We ran DFT (PBEsol) on N3 Na1 in R-3m (at 9 GPa) and found that its calculated bandgap energy is 3.51 eV. We ran r2SCAN meta-GGA on a 2D sheet of O5 Ta1 V1 in P21/m (1 layer) and found that its calculated bandgap energy is 2.20 eV. We ran r2SCAN meta-GGA on As2 Rb1 Sb1 Zn4 in P4/nmm and found that its calculated bandgap energy is 0.00 eV. We ran PBE0@PBE on the (11-20) surface of ordered Cd0.5Zn0.5Te in R3m (6.6 Å film) and found that its calculated bandgap energy is 2.97 eV. We ran HSE06 hybrid DFT on wurtzite-derived Zn3MoN4 and found that its calculated bandgap energy is 3.29 eV. We ran HSE06@PBE on rock-salt BaS in Fm-3m (-1% biaxial strain in the (001) plane) and found that its calculated bandgap energy is 2.98 eV. As measured, unstrained BaS (rock salt, Fm-3m) has a band gap of 3.8 eV (indirect). When HfNiGe in Pnma (no spin) is calculated with r2SCAN meta-GGA, the calculated bandgap energy is 0.00 eV. When BaCa2F6 in Immm is calculated with r2SCAN meta-GGA, the calculated bandgap energy is 7.55 eV. We ran r²SCAN+rVV10 on Al1 Sb1 Se1 Zn1 in Pmm2 and found that its calculated bandgap energy is 0.44 eV. When Mo1 N4 Nb3 in P-6m2 is calculated with AM05, the calculated bandgap energy is 0.00 eV. We ran HSE06 hybrid DFT on Bi2 Ge1 O5 in Cmc21 and found that its calculated bandgap energy is 3.87 eV. Experiment gives Bi2 Ge1 O5 (orthorhombic, Cmc21) an optical gap of 3.35 eV (powder, nanostructure, from absorption edge near 370 nm, nanosheet microflowers, UV-vis diffuse reflectance). When Ag4 Cd1 Li2 Ti3 in P4/mmm is calculated with r2SCAN meta-GGA, the calculated bandgap energy is 0.00 eV.